Calculated properties

| formula | theory | interface energy [J/m²] |
|---|---|---|
| NiB on a Ge(110) substrate | r2SCAN | 0.66 |
| WIr3 on 4H-SiC(000-1) | r2SCAN | 0.89 |
| Re on AlGaAs2(001) | r2SCAN | 1.60 |
| Na on a GaAs(110) substrate | r2SCAN | -0.727 |
| Pd$_{2}$As on an AlN(000-1) substrate | r2SCAN | 2.12 |
| HfSi on a CdS(0001) substrate | r2SCAN | -0.31 |
| BaSi on SiGe(110) | r2SCAN | 0.41 |
| Pt$_{5}$Ga$_{3}$ on a diamond(110) substrate | r2SCAN | 3.75 |
| NiSi$_{2}$ on an InP(110) substrate | r2SCAN | 0.93 |
| ScSi on a Si(001) substrate, with In segregation | r2SCAN | 1.09 |
| Co$_{2}$Si on a GaN(000-1) substrate | r2SCAN | 2.07 |
| PdSb$_{2}$ on a c-BN(110) substrate | r2SCAN | 3.66 |
| PtAl$_{2}$ on a c-BN(001) substrate | r2SCAN | 2.41 |
| Ru2Si on 6H-SiC(000-1) | r2SCAN | 1.50 |
| Y on a Si(001) substrate | r2SCAN | -2.05 |
| NbCr2 on 3C-SiC(001) | r2SCAN | 1.94 |
| TaIr on an InGaAs$_{2}$(001) substrate | r2SCAN | 1.26 |
| MoSi$_{2}$ on a Si(110) substrate, with Ag segregation | r2SCAN | 1.84 |